Calculated properties

GGA-PBEsol run on Cd₂SSe [Pmc2₁, no. 26] finished: cell volume V = 210.9 Å³, number of atoms in the cell = 8, volume per atom = 26.37 Å³
SevenNet-l3i5 (machine-learned potential) run on Bi₂STeH₂ [P3̄m1, no. 164] finished: cell volume V = 114.0 Å³, number of atoms in the cell = 6
r²SCAN run on AgCuMg₄In₂S₈ [Pm, no. 6] finished: cell volume V = 363.7 Å³, number of atoms in the cell = 16
GGA-PBEsol run on Pb₂Si₄C₃Ge₃ [Cm, no. 8] finished: cell volume V (24 atoms) = 440.8 Å³
r²SCAN run on K₄CoO₂I [Immm, no. 71] finished: cell volume V = 506.6 Å³, number of formula units Z = 2
MACE-MPA-0 (machine-learned potential) run on MgZn₃O₄ [Pm, no. 6] finished: cell volume V = 98.69 Å³, number of formula units Z = 1
r2SCAN+rVV10 run on Rb₁₂Na₅MoBi₆ [P6̄2m, no. 189] finished: cell volume V (Z = 1) = 1002 Å³
HSE06 run on AlGaS2Se [Cm] finished: cell volume V (Z = 2) = 229.3 Å³
r2SCAN+rVV10 run on Sc₂Zr₃Te₆ [P3̄m1, no. 164] finished: cell volume V = 865.3 Å³, number of atoms in the cell = 33
GGA-PBEsol run on Pa4ZrN5 [I4/m] finished: cell volume V = 283.0 Å³, number of formula units Z = 2, volume per atom = 14.15 Å³
HSE06 run on Zn₄CuSi [P4/mmm, no. 123] finished: cell volume V = 99.02 Å³, number of formula units Z = 1
r²SCAN run on ScHfCo₂ [P4/mmm, no. 123] finished: cell volume V = 62.84 Å³, number of atoms in the cell = 4
HSE06 run on SrMnZnAs [P4/nmm, no. 129] (remark: doubtful) finished: cell volume V = 202.2 Å³, number of atoms in the cell = 8, volume per atom = 25.28 Å³
rVV10 run on WOF3 [Cmcm] finished: cell volume V (20 atoms) = 258.1 Å³
GGA-PBEsol run on Hf₅ZrGa₂O₂ [Amm2, no. 38] finished: cell volume V (20 atoms) = 320.5 Å³, volume per atom = 16.02 Å³
GGA-PBEsol run on InGaPSb [Pm, no. 6] finished: cell volume V = 430.8 Å³, number of atoms in the cell = 16
LDA run on 1T-PtSe2 [P-3m1] finished: cell volume V = 57.76 Å³, number of formula units Z = 1, volume per atom = 19.25 Å³
GGA-PBEsol run on Li2TiF6 [Fm-3m] finished: cell volume V = 439.4 Å³, number of formula units Z = 4
PET-MAD-S 1.6 (machine-learned potential) run on Cd₄At₇Cl [P1, no. 1] finished: cell volume V = 512.7 Å³, number of atoms in the cell = 12, volume per atom = 42.73 Å³
vdW-DF-cx run on CsNdMgTe3 [Cmcm] finished: cell volume V (24 atoms) = 909.4 Å³
r²SCAN run on Al₃C₂Si [P6₃/mmc, no. 194] finished: cell volume V (12 atoms) = 141.4 Å³
GGA-PBE run on Hf₃TiO₈ [P4/mmm, no. 123] finished: cell volume V = 127.9 Å³, number of formula units Z = 1
GGA-PBE run on TaNbC₂ [Pmma, no. 51] finished: cell volume V = 89.83 Å³, number of atoms in the cell = 8
optB88-vdW run on LaTaNbIr₂ [F222, no. 22] finished: cell volume V = 430.6 Å³, number of atoms in the cell = 20, volume per atom = 21.53 Å³
r²SCAN run on CuTi₂O₅ [C2/c, no. 15] finished: cell volume V = 337.3 Å³, number of formula units Z = 4
GGA-PBEsol run on Ba7Y3C2 [Cmmm] finished: cell volume V = 918.0 Å³, number of formula units Z = 2
r2SCAN+U run on FeSO₄ [I4̄, no. 82] finished: cell volume V (12 atoms) = 190.9 Å³
GFN1-xTB (tight binding) run on PbSi₃C₂Ge₂ [Pm, no. 6] finished: cell volume V = 142.9 Å³, number of atoms in the cell = 8
PET-OMat-S (machine-learned potential) run on Ba₂CoNaN [P4/mmm, no. 123] finished: cell volume V (Z = 1) = 129.3 Å³
r²SCAN run on Rb₂NaAgTiS₄ [C222, no. 21] finished: cell volume V = 514.3 Å³, number of atoms in the cell = 18
LDA run on SnO2 [C2221] finished: cell volume V (24 atoms) = 506.0 Å³
r²SCAN run on CuHg₂BS₄ [Pmn2₁, no. 31] finished: cell volume V (Z = 2) = 309.3 Å³